Calculated properties

We ran PBE0 on BaMoO4 in P21/m and found that its volume of the unit cell is 212.2 Å³, its number of formula units Z is 2 and its volume per atom is 17.68 Å³.

When GaSc2N3 in P-3m1 is calculated with DFT-PBE, the volume of the unit cell is 65.66 Å³, the number of atoms in the cell is 6 and the volume per atom is 10.94 Å³.

We ran DFT-r2SCAN on orthorhombic BaSrCuP₂ in Cmc2₁ and found that its volume of the unit cell (Z = 4) is 544.4 Å³ and its volume per atom is 27.22 Å³.

We ran DFT-HSE06 on orthorhombic TaW₃Ru₂ in Cmm2 and found that its volume of the unit cell is 184.5 Å³ and its number of formula units Z is 2.

We ran PBEsol+D3(BJ) on trigonal BaMg₂SbBi in P3m1 and found that its volume of the unit cell (5 atoms) is 154.9 Å³ and its volume per atom is 30.99 Å³.

We ran DFT-PBEsol on orthorhombic TiNb₅ in Cmmm and found that its volume of the unit cell is 207.8 Å³ and its number of atoms in the cell is 12.

When hexagonal Mg₄IrPtIn₂ in P-6m2 is calculated with DFT-r2SCAN, the volume of the unit cell is 155.3 Å³, the number of atoms in the cell is 8 and the volume per atom is 19.41 Å³.

When HgCd4Te5 in I-4 is calculated with DFT-r2SCAN, the volume of the unit cell is 706.3 Å³, the number of formula units Z is 2 and the volume per atom is 35.32 Å³.

When beta-magnesium silver antimonide is calculated with MACE-MPA-0 (machine-learned potential), the volume of the unit cell (6 atoms) is 134.7 Å³.

When InAlN2 in Pmc21 is calculated with DFT-PBE, the volume of the unit cell (8 atoms) is 104.8 Å³.

We ran DFT-r2SCAN on hexagonal Na3Sb in P63/mmc and found that its volume of the unit cell is 233.0 Å³, its number of formula units Z is 2 and its volume per atom is 29.13 Å³.

We ran DFT-HSE06 on tetragonal LiGaSnSe₄ in I-4 and found that its volume of the unit cell (Z = 2) is 376.6 Å³ and its volume per atom is 26.90 Å³.

We ran PET-OMat-S (machine-learned potential) on tetragonal Li₂AuH₅ in I4mm and found that its volume of the unit cell is 156.5 Å³, its number of formula units Z is 2 and its volume per atom is 9.780 Å³.

When ScAl3N4 in Pm-3m is calculated with DFT-PBEsol, the volume of the unit cell (8 atoms) is 73.40 Å³.

When rutile germanium(IV) oxide in P4₂/mnm is calculated with DFT-r2SCAN, the volume of the unit cell is 55.83 Å³ and the number of formula units Z is 2.

We ran r2SCAN+rVV10 on orthorhombic Sc₅Sb₂Te₂ in Cmce and found that its volume of the unit cell is 843.5 Å³ and its number of atoms in the cell is 36.

When rutile-type tungsten(IV) oxide is calculated with DFT-PBEsol, the volume of the unit cell is 65.55 Å³ and the number of formula units Z is 2.

When CuMnF4 in P-1 is calculated with DFT-r2SCAN, the volume of the unit cell (Z = 2) is 145.1 Å³.

We ran rev-vdW-DF2 on hexagonal boron nitride in P-6m2 and found that its volume of the unit cell (4 atoms) is 35.64 Å³.

We ran PET-OMat-S (machine-learned potential) on NiFePdCo in P31m and found that its volume of the unit cell (Z = 3) is 146.4 Å³.

We ran PET-OMAD-S (machine-learned potential) on tetragonal PbSiC₂ in P-4m2 and found that its volume of the unit cell is 55.04 Å³ and its number of atoms in the cell is 4.

We ran CHGNet 0.3.0 (machine-learned potential) on HfV3O8 in C2/m and found that its volume of the unit cell is 260.8 Å³, its number of formula units Z is 2 and its volume per atom is 10.87 Å³.

When monoclinic C₂₀H₁₂Cl₄N₂ in P2₁/c is calculated with r2SCAN+rVV10, the volume of the unit cell (76 atoms) is 890.7 Å³ and the volume per atom is 11.72 Å³.

When orthorhombic molybdenum diboride in Pmmn is calculated with PET-OMAD-S (machine-learned potential), the volume of the unit cell is 56.07 Å³, the number of atoms in the cell is 6 and the volume per atom is 9.345 Å³.

When monoclinic Au₆STeCl₂ in C2 is calculated with PET-OMat-S (machine-learned potential), the volume of the unit cell (Z = 2) is 479.9 Å³.

We ran DFT-PBEsol on Al3P2As in I-4m2 and found that its volume of the unit cell is 255.0 Å³, its number of atoms in the cell is 12 and its volume per atom is 21.25 Å³.

We ran DFT-r2SCAN on orthorhombic VWN₂ in Pmm2 and found that its volume of the unit cell is 37.74 Å³ and its number of atoms in the cell is 4.

We ran DFT-r2SCAN on CsCl-type ZnPd and found that its volume of the unit cell (Z = 1) is 28.09 Å³.

We ran DFT-HSE06 on YGaGe in P63/mmc and found that its volume of the unit cell is 122.8 Å³ and its number of formula units Z is 2.

When cubic Ca₄SiBr₄ in P-43m is calculated with DFT (LDA), the volume of the unit cell is 296.7 Å³, the number of atoms in the cell is 9 and the volume per atom is 32.97 Å³.

When CuAu-I ordered InGaAs2 in P-4m2 is calculated with DFT-r2SCAN, the volume of the unit cell is 102.1 Å³, the number of formula units Z is 1 and the volume per atom is 25.53 Å³.

We ran DFT-r2SCAN on orthorhombic Ba₃Pd₆Tl₅ in Immm and found that its volume of the unit cell (Z = 2) is 693.6 Å³.